Calculated properties

We ran r²SCAN on TlIn(SeO4)2 in P321 and found that its total magnetic moment is 0.00 μB per formula unit. We ran GGA-PBEsol on NbMo2CrN2 in P4mm, #99 (remark: another spin order may be lower) and found that its total magnetic moment is 1.76 μB per formula unit. We ran r²SCAN on TaRu5 in P-62m, #189 and found that its total magnetic moment is 0.00 μB per formula unit. We ran BEEF-vdW on CaIrO3 in Cmcm (remark: in its own antiferromagnetic order) and found that its total magnetic moment is 0.00 μB per formula unit. When TiMn2Co4Sb3 in P3m1, #156 is calculated with r²SCAN (remark: the magnetic order is undecided), the total magnetic moment is 0.00 μB per formula unit. We ran r2SCAN+rVV10 on VTe4 in P4/mcc and found that its total magnetic moment is 0.00 μB per formula unit. When ScGe3 in Pm-3m, #221 is calculated with r²SCAN, the total magnetic moment is 0.00 μB per formula unit. We ran DFT-LDA on Ti3Au2In in P4/mmm, #123 (remark: doubtful) and found that its total magnetic moment is 0.00 μB per formula unit. When CsAgBrCl2 in I4/mmm, #139 is calculated with HSEsol, the total magnetic moment is 0.00 μB per formula unit. We ran HISS on MgMnPt4Au2N2 in I4/mmm, #139 (remark: not the ground state) and found that its total magnetic moment is 4.09 μB per formula unit. We ran HSEsol on AgAlGeTe4 in I-4, #82 and found that its total magnetic moment is 0.00 μB per formula unit. We ran r²SCAN on FeNi8Ag2 in C2/m (remark: another spin order may be lower) and found that its total magnetic moment is 8.15 μB per formula unit.